Calculated properties

DFT-r2SCAN predicts that MoVW in Amm2 has a density of states at the Fermi level with spin-orbit coupling of 0.43 per eV per atom.